- P-AuBr: r2SCAN+rVV10 modulus of elasticity in shear 8.4 GPa, Young's modulus 22.2 GPa, ν 0.32, ρ 8.45 g cm⁻³, K 20.3 GPa, AU 0.82; vs observed: AuBr (phase not stated): density = 7.9 g/cm³
- cubic Pd4AgSe8 (F-43m, #216): r2SCAN modulus of elasticity in shear 15.3 GPa, Young's modulus 42.2 GPa, ν 0.37, ρ 6.47 g cm⁻³, K 55.9 GPa, AU 1.3
- Y3ZnTe (C2/m): r2SCAN+rVV10 modulus of elasticity in shear 35.1 GPa, Young's modulus 88.3 GPa, ν 0.26, ρ 5.66 g cm⁻³, K 60.6 GPa, AU 0.72
- cubic Sc3SiC (Pm-3m, #221): r2SCAN modulus of elasticity in shear 94.2 GPa, Young's modulus 222 GPa, ν 0.18, ρ 3.37 g cm⁻³, K 114 GPa, AU 0.13
- orthorhombic AuPtLa2Ge4 (Amm2, #38): r2SCAN modulus of elasticity in shear 41.1 GPa, Young's modulus 108 GPa, ν 0.32, ρ 9.18 g cm⁻³, K 96.7 GPa, AU 0.13
- orthorhombic Al5Ag5Sr2 (Amm2, #38): r2SCAN modulus of elasticity in shear 35.3 GPa, Young's modulus 89.6 GPa, ν 0.27, ρ 5.55 g cm⁻³, K 63.9 GPa, AU 0.26
- Ga2Ti7O6 (C2/m): r2SCAN modulus of elasticity in shear 103 GPa, Young's modulus 259 GPa
- tetragonal ordered Mg0.25Zn2.75Pt (P4/mmm, #123): r2SCAN modulus of elasticity in shear 56 GPa, Young's modulus 148 GPa
- brownmillerite-type Al2Ca2O5: r2SCAN+rVV10 modulus of elasticity in shear 86 GPa, Young's modulus 219 GPa
- tetragonal In2Pt2La (I4/mmm, #139): r2SCAN modulus of elasticity in shear 17.5 GPa, Young's modulus 50.0 GPa, ν 0.42, ρ 11.1 g cm⁻³, K 109 GPa, AU 0.50
- orthorhombic Ni2K3O4 (Cmcm, #63): r2SCAN+U+rVV10 modulus of elasticity in shear 21 GPa, Young's modulus 56 GPa
- monoclinic La4Ge2SeS (P2/m, #10): r2SCAN+rVV10 modulus of elasticity in shear 37.0 GPa, Young's modulus 93.3 GPa, ν 0.26, ρ 5.81 g cm⁻³, K 64.6 GPa, AU 1.1
- orthorhombic Ti3Si (Cmcm, #63): r2SCAN modulus of elasticity in shear 61.2 GPa, Young's modulus 160 GPa, ν 0.31, ρ 4.58 g cm⁻³, K 137 GPa, AU 1.1
- triclinic Cu2V3P6TeO24 (P1, #1): r2SCAN+U modulus of elasticity in shear 52.0 GPa, Young's modulus 132 GPa, ν 0.27, ρ 3.75 g cm⁻³, K 86.4 GPa, AU 0.54
- trigonal ZnGeTeO6 (P312, #149): r2SCAN modulus of elasticity in shear 66.8 GPa, Young's modulus 175 GPa, ν 0.31, ρ 6.19 g cm⁻³, K 144 GPa, AU 1.1
- orthorhombic Mn6VTi5 (Immm, #71): r2SCAN modulus of elasticity in shear 58.8 GPa, Young's modulus 137 GPa, ν 0.16, ρ 6.26 g cm⁻³, K 66.9 GPa, AU 0.13
- trigonal Rh3Mn2Sb (P-3m1, #164): r2SCAN modulus of elasticity in shear 78.8 GPa, Young's modulus 207 GPa, ν 0.31, ρ 9.98 g cm⁻³, K 187 GPa, AU 0.70
- C12H8N4Nd2O14 (C2/c): r2SCAN+rVV10 modulus of elasticity in shear 14.2 GPa, Young's modulus 36.4 GPa, ν 0.28, ρ 2.60 g cm⁻³, K 24.1 GPa, AU 4.0
- cubic Sn2Sc6CO (Fm-3m, #225): r2SCAN modulus of elasticity in shear 73.8 GPa, Young's modulus 180 GPa, ν 0.22, ρ 4.95 g cm⁻³, K 106 GPa, AU 0.00
- monoclinic Ba3B6O11F2 (P21, #4): r2SCAN modulus of elasticity in shear 46.7 GPa, Young's modulus 120 GPa, ν 0.29, ρ 4.31 g cm⁻³, K 90.1 GPa, AU 1.1
- VFe2Pd6 (Fmmm): r2SCAN modulus of elasticity in shear 60.7 GPa, Young's modulus 163 GPa, ν 0.34, ρ 10.4 g cm⁻³, K 169 GPa, AU 1.4
- orthorhombic Co3Fe3Si2 (Pmmm, #47): r2SCAN modulus of elasticity in shear 120 GPa, Young's modulus 306 GPa, ν 0.27, ρ 7.62 g cm⁻³, K 225 GPa, AU 0.73
- monoclinic NiCl2O6 (P21/c, #14): r2SCAN+U modulus of elasticity in shear 22 GPa, Young's modulus 53 GPa
- monoclinic Ga4PbO8 (C2/m, #12): r2SCAN+rVV10 modulus of elasticity in shear 63 GPa, Young's modulus 167 GPa